{"compound": "glassy AsTeSe (atomic ratio As:Te:Se = 40:20:40)", "method": "r2SCAN+rVV10", "remark": "a learned potential made the glass; this method failed its lab check; its conductivities tend to be low", "Allen-Feldman thermal conductivity (100 K) [W/(m K)]": 0.128, "Allen-Feldman thermal conductivity (150 K) [W/(m K)]": 0.135, "Allen-Feldman thermal conductivity (200 K) [W/(m K)]": 0.138, "Allen-Feldman thermal conductivity (250 K) [W/(m K)]": 0.139, "Allen-Feldman thermal conductivity (400 K) [W/(m K)]": 0.140, "Allen-Feldman thermal conductivity (500 K) [W/(m K)]": 0.141}
{"compound": "glassy InGaHfOx (In:Ga:Hf = 64:23:13)", "method": "r2SCAN+rVV10", "remark": "a learned potential made the glass; this method failed its lab check; its conductivities tend to be low", "Allen-Feldman thermal conductivity (100 K) [W/(m K)]": 0.434, "Allen-Feldman thermal conductivity (150 K) [W/(m K)]": 0.574, "Allen-Feldman thermal conductivity (200 K) [W/(m K)]": 0.672, "Allen-Feldman thermal conductivity (250 K) [W/(m K)]": 0.739, "Allen-Feldman thermal conductivity (400 K) [W/(m K)]": 0.843, "Allen-Feldman thermal conductivity (500 K) [W/(m K)]": 0.874}
{"compound": "glassy Si-Zr-O-N (cation ratio Si:Zr = 95:5, N/(N+O) = 0.23)", "method": "r2SCAN+rVV10", "remark": "a learned potential made the glass; this method failed its lab check; its conductivities tend to be low", "Allen-Feldman thermal conductivity (100 K) [W/(m K)]": 0.432, "Allen-Feldman thermal conductivity (150 K) [W/(m K)]": 0.632, "Allen-Feldman thermal conductivity (200 K) [W/(m K)]": 0.776, "Allen-Feldman thermal conductivity (250 K) [W/(m K)]": 0.884, "Allen-Feldman thermal conductivity (400 K) [W/(m K)]": 1.08, "Allen-Feldman thermal conductivity (500 K) [W/(m K)]": 1.15}
{"compound": "glassy C:H (8 at.% H, ρ = 3.156 g/cm³)", "method": "r2SCAN+rVV10", "remark": "a learned potential made the glass; the glass is under strong stress; this method failed its lab check; its conductivities tend to be low", "Allen-Feldman thermal conductivity (600 K) [W/(m K)]": 3.72}
{"compound": "glassy silicon calcium oxide (Ca/(Si+Ca) = 0.19)", "method": "r2SCAN+rVV10", "remark": "a learned potential made the glass; the cells have voids; this method failed its lab check; its conductivities tend to be low", "Allen-Feldman thermal conductivity (600 K) [W/(m K)]": 1.03}
{"compound": "glassy zirconium barium oxide (Ba/(Zr+Ba) = 0.17)", "method": "r2SCAN+rVV10", "remark": "a learned potential made the glass; this method failed its lab check; its conductivities tend to be low", "Allen-Feldman thermal conductivity (600 K) [W/(m K)]": 0.953}
{"compound": "glassy Ga–Se (7 at.% Ga and 93 at.% Se)", "method": "r2SCAN+rVV10", "remark": "a learned potential made the glass; this method failed its lab check; its conductivities tend to be low", "Allen-Feldman thermal conductivity (100 K) [W/(m K)]": 0.129, "Allen-Feldman thermal conductivity (150 K) [W/(m K)]": 0.135, "Allen-Feldman thermal conductivity (200 K) [W/(m K)]": 0.138, "Allen-Feldman thermal conductivity (250 K) [W/(m K)]": 0.139, "Allen-Feldman thermal conductivity (400 K) [W/(m K)]": 0.141, "Allen-Feldman thermal conductivity (500 K) [W/(m K)]": 0.141}
{"compound": "glassy ZrBiWOx (Zr:Bi:W = 50:25:25)", "method": "r2SCAN+rVV10", "remark": "a learned potential made the glass; this method failed its lab check; its conductivities tend to be low", "Allen-Feldman thermal conductivity (100 K) [W/(m K)]": 0.331, "Allen-Feldman thermal conductivity (150 K) [W/(m K)]": 0.451, "Allen-Feldman thermal conductivity (200 K) [W/(m K)]": 0.540, "Allen-Feldman thermal conductivity (250 K) [W/(m K)]": 0.604, "Allen-Feldman thermal conductivity (400 K) [W/(m K)]": 0.711, "Allen-Feldman thermal conductivity (500 K) [W/(m K)]": 0.745}